Computed values

r2SCAN+rVV10 with HSE06 band edges gives a F dopant on a Se site (F_Se) in MgHgSe2 [P-4m2] (defect formation energy minimized over growth conditions) a formation energy in the +1 charge state with the Fermi level at the valence band maximum of 0.09 eV and a formation energy in the -1 charge state with the Fermi level at the valence band maximum of 2.68 eV.
r2SCAN with HSE06 band edges gives antisite Ge on the Ti sublattice (Ge_Ti) in TiGeO4 [P21/c] (defect formation energy minimized over growth conditions) (remark: Its formation energy is below zero at every Fermi level, so either the crystal takes up this defect in bulk, or a competing phase that would limit it isn't listed) a formation energy in the +2 charge state with the Fermi level at the valence band maximum of 0.48 eV, a formation energy in the +1 charge state with the Fermi level at the valence band maximum of -0.41 eV and a formation energy in the 0 charge state with the Fermi level at the valence band maximum of -0.30 eV.